Simulation summary

crystal  theory  remark  vibrational entropy (300 K) [k_B per atom]  zero-point energy [meV atom⁻¹]
amorphous As2Se3  r2SCAN+rVV10  a learned potential made the glass  5.06  26.1
a-Si₀.₉₂Zr₀.₀₈O₀.₂₃N₁.₁₈  r2SCAN+rVV10  a learned potential made the glass  1.31  108
a-(Al₂O₃)₀.₄₂₃(TiO₂)₀.₄₆₂(Y₂O₃)₀.₁₁₅  r2SCAN+rVV10  a learned potential made the glass  1.86  81.7
a-(HfO₂)₀.₇₄₂(La₂O₃)₀.₂₅₈  r2SCAN+rVV10  a learned potential made the glass  2.75  59.9
a-Al₂O₃–Y₂O₃ (68 mol% Al₂O₃, 32 mol% Y₂O₃)  r2SCAN+rVV10  a learned potential made the glass  1.92  81.0
a-Si₅₄H₄₆ (mass density 1.704 g cm⁻³)  r2SCAN+rVV10  a learned potential made the glass  1.79  128
a-Ge₁₄Sb₃₃Te₅₃ (at.%)  r2SCAN+rVV10  a learned potential made the glass  5.91  18.0
a-Si₀.₇₉B₀.₂₁O₁.₃₈N₀.₃₄  r2SCAN+rVV10  a learned potential made the glass; the cells have voids  1.53  111
a-Al₀.₅₆Si₀.₄₄O₀.₇₉N₀.₆₂  r2SCAN+rVV10  a learned potential made the glass  1.43  100
a-Si₇₈C₂₂ (mass density 2.515 g cm⁻³)  r2SCAN+rVV10  a learned potential made the glass  1.95  75.4
amorphous C53B47 at 2.710 g/cm³  r2SCAN+rVV10  a learned potential made the glass  0.714  142
a-Ge₂₁Te₅₀Se₂₉ (at.%)  r2SCAN+rVV10  a learned potential made the glass  5.52  22.5
amorphous Ta62Hf17Ge11Si10 oxide  r2SCAN+rVV10  a learned potential made the glass  2.37  75.2
a-Ge₂₂Sb₄₂Se₃₆ (at.%)  r2SCAN+rVV10  a learned potential made the glass  5.22  23.1
a-(HfO₂)₀.₅₄₃(ZrO₂)₀.₃₀₉(Y₂O₃)₀.₀₆₄(TiO₂)₀.₀₈₅  r2SCAN+rVV10  a learned potential made the glass  2.37  67.5
a-(ZrO₂)₀.₇₆₅(La₂O₃)₀.₂₃₅  r2SCAN+rVV10  a learned potential made the glass  2.60  61.1